Computed values

With r2SCAN, we obtain for Y5Ir2O12 (C2/m) an Y 4d orbital occupancy per atom of 1.1, an occupied Y 4d band center relative to the valence band maximum of -3.71 eV, an Ir 5d orbital occupancy per atom of 6.5, an occupied Ir 5d band center relative to the valence band maximum of -4.13 eV, an O 2p orbital occupancy per atom of 4.9 and an occupied O 2p band center relative to the valence band maximum of -3.65 eV.
With r2SCAN+rVV10, we obtain for orthorhombic Rb3Fe2S4 (Pnma, no. 62) a Rb 4p orbital occupancy per atom of 6.0, an occupied Rb 4p band center relative to the valence band maximum of -11.18 eV, a Fe 3d orbital occupancy per atom of 6.3, an occupied Fe 3d band center relative to the valence band maximum of -3.45 eV, a S 3p orbital occupancy per atom of 5.1 and an occupied S 3p band center relative to the valence band maximum of -2.62 eV.
With r2SCAN, we obtain for orthorhombic CaRhAl (Pnma, no. 62) a Rh 4d orbital occupancy per atom of 8.8, a normalized first moment of the occupied Rh 4d projected density of states about E_F of -2.36 eV, an Al 3p orbital occupancy per atom of 2.2 and a normalized first moment of the occupied Al 3p projected density of states about E_F of -2.82 eV.
Calculations on monoclinic Sr2SnSe2S2 (P21/m, no. 11) with r2SCAN+rVV10 yield a Sn 5s orbital occupancy per atom of 1.2, an occupied Sn 5s band center relative to the valence band maximum of -8.52 eV, a Sn 5p orbital occupancy per atom of 2.1, a Se 4p orbital occupancy per atom of 4.9, an occupied Se 4p band center relative to the valence band maximum of -1.74 eV and a S 3p orbital occupancy per atom of 5.0.